Task: estimate the PET-OMAD-S (machine-learned potential) result for ordered Cd₀.₅Zn₀.₅Se (P6₃mc, No. 186).
Answer: volume of the conventional unit cell (8 atoms) 201.5 Å³

Q: What does hybrid DFT (HSE06) give for ordered In₀.₅Al₀.₅BSb₂ (Pmm2, No. 25)?
A: The cell volume is 195.4 Å³, the number of atoms in the cell is 8 and the volume per atom is 24.42 Å³.

Q: What does DFT (r2SCAN) give for B1 Ca2 Pd6 (Fm3̄m, No. 225)?
A: The cell volume V is 572.8 Å³, the number of formula units Z is 4 and the volume per atom is 15.91 Å³.

Task: estimate the HISS result for As1 In1 Te1 Zn1 (R3m, No. 160).
Answer: conventional cell volume (hexagonal axes) 338.7 Å³ and number of atoms in the cell 12